First-principles data

With r²SCAN+D3(BJ), we obtain for tetragonal PtAu in P4/mmm a unit-cell volume (2 atoms) of 32.13 Å³ and a volume per atom of 16.06 Å³.
Calculations on orthorhombic Co₃MnSe₄ in Pmn2₁ with r²SCAN+rVV10 yield a unit-cell volume (16 atoms) of 349.1 Å³.
Calculations on triclinic Gd₃BiO₇ in P1̄ with DFT-r2SCAN yield a unit-cell volume (Z = 2) of 315.9 Å³.
Calculations on rutile MgF₂ in P4₂/mnm with DFT-PBEsol yield a unit-cell volume (6 atoms) of 65.36 Å³ and a volume per atom of 10.89 Å³.
Calculations on AlB2-type HfB2 in P6/mmm with PBE0 yield a unit-cell volume of 29.58 Å³, a number of formula units Z of 1 and a volume per atom of 9.860 Å³.
Calculations on monoclinic Zn₂SSe in Cm with DFT-PBEsol yield a unit-cell volume of 332.7 Å³ and a number of formula units Z of 4.
Calculations on monoclinic KTaB₂O₆ in Cc with DFT-HSE06 yield a unit-cell volume (Z = 4) of 549.2 Å³.
With DFT-r2SCAN, we obtain for SrY2H6 in P-3m1 a unit-cell volume (9 atoms) of 117.3 Å³.
With DFT-PBEsol, we obtain for Ru2Ge3 in I4/mmm a unit-cell volume (Z = 2) of 142.9 Å³.
With DFT-r2SCAN, we obtain for cubic Ru₃OsSi₄ in Im3̄m a unit-cell volume of 199.0 Å³ and a number of atoms in the cell of 16.
Calculations on hexagonal Zr₂S in P6₃/mmc with DFT-r2SCAN yield a unit-cell volume (Z = 2) of 122.6 Å³.
With r²SCAN+SOC, we obtain for trigonal MoSiC₂ in P3m1 a unit-cell volume of 91.82 Å³, a number of formula units Z of 2 and a volume per atom of 11.48 Å³.
Calculations on hexagonal ScInS₂ in P6₃/mmc with MACE-MPA-0 (machine-learned potential) yield a unit-cell volume (8 atoms) of 183.3 Å³ and a volume per atom of 22.91 Å³.
Calculations on rhombohedral Cs₂K₂CdP₂ in R3̄m with DFT-PBEsol yield a unit-cell volume (hexagonal axes) of 826.0 Å³, a number of atoms in the cell of 21 and a volume per atom of 39.33 Å³.
With DFT-r2SCAN, we obtain for trigonal VSiC₂ in P3m1 a unit-cell volume of 130.8 Å³ and a number of atoms in the cell of 12.
With SevenNet-0 (machine-learned potential), we obtain for monoclinic Fe₂B in C2/m a unit-cell volume (Z = 4) of 109.8 Å³.
Calculations on triclinic K₃AlZrBr₁₀ in P1 with DFT-r2SCAN yield a unit-cell volume of 591.6 Å³, a number of atoms in the cell of 15 and a volume per atom of 39.44 Å³.
With DFT-r2SCAN, we obtain for monoclinic W₂₃Rh₄₈Si in Pm a unit-cell volume of 1025 Å³ and a number of atoms in the cell of 72.
With HSE06+D3(BJ), we obtain for monoclinic CSe₂ in C2/c a unit-cell volume of 338.8 Å³, a number of formula units Z of 4 and a volume per atom of 28.24 Å³.
With DFT-PBEsol, we obtain for bcc Cr a unit-cell volume of 22.24 Å³, a number of atoms in the cell of 2 and a volume per atom of 11.12 Å³.
Calculations on tetragonal Al₂MoO₆ in P4₂/mnm with r²SCAN+rVV10 yield a unit-cell volume (Z = 2) of 171.5 Å³ and a volume per atom of 9.530 Å³.
Calculations on hexagonal Cu₆AlSn in P6̄m2 with DFT (LDA) yield a unit-cell volume of 100.7 Å³ and a number of formula units Z of 1.
With DFT-r2SCAN, we obtain for Na2Ta2O5F2 in I41md a unit-cell volume (44 atoms) of 574.6 Å³ and a volume per atom of 13.06 Å³.
Calculations on orthorhombic Sm₂Cu₃As₃ in Pnma with DFT-r2SCAN yield a unit-cell volume of 599.7 Å³ and a number of formula units Z of 4.
With DFT-r2SCAN, we obtain for tetragonal AgZn₂AlS₄ in I4̄ a unit-cell volume (16 atoms) of 325.9 Å³ and a volume per atom of 20.37 Å³.
With HSE06+D3(BJ), we obtain for monoclinic Sc₄O₄I₃Br in Cm a unit-cell volume of 497.9 Å³ and a number of formula units Z of 2.
Calculations on monoclinic Si₃GeO₈ in C2 with DFT-PBE yield a unit-cell volume of 366.7 Å³ and a number of formula units Z of 2.
Calculations on tetragonal NbMoTi₆ in P4/mmm with r²SCAN+rVV10 yield a unit-cell volume of 134.2 Å³ and a number of formula units Z of 1.
Calculations on orthorhombic NaCa₂TaO₅ in Immm with DFT-PBEsol yield a unit-cell volume of 250.2 Å³ and a number of formula units Z of 2.
With DFT-r2SCAN, we obtain for AcTiO3 in Pm-3m a unit-cell volume of 63.80 Å³ and a number of formula units Z of 1.
With DFT (LDA), we obtain for CuAuInSn2 in P3m1 a unit-cell volume (5 atoms) of 106.4 Å³.
Calculations on UFe4Sn2 in P42/mnm with PET-OMat-S (machine-learned potential) yield a unit-cell volume (14 atoms) of 235.6 Å³ and a volume per atom of 16.83 Å³.